Zn$_{0.9375}$Cd$_{0.0625}$Se$_{0.625}$Te$_{0.375}$/Hg$_{0.625}$Zn$_{0.375}$S$_{0.75}$Te$_{0.25}$ interface grown on InP(001) by HSE06+SOC -> electron barrier from Zn$_{0.9375}$Cd$_{0.0625}$Se$_{0.625}$Te$_{0.375}$ into Hg$_{0.625}$Zn$_{0.375}$S$_{0.75}$Te$_{0.25}$ -1.134 eV, hole barrier from Zn$_{0.9375}$Cd$_{0.0625}$Se$_{0.625}$Te$_{0.375}$ into Hg$_{0.625}$Zn$_{0.375}$S$_{0.75}$Te$_{0.25}$ 0.018 eV, computed bandgap of Zn$_{0.9375}$Cd$_{0.0625}$Se$_{0.625}$Te$_{0.375}$ 1.777 eV, computed bandgap of Hg$_{0.625}$Zn$_{0.375}$S$_{0.75}$Te$_{0.25}$ 0.661 eV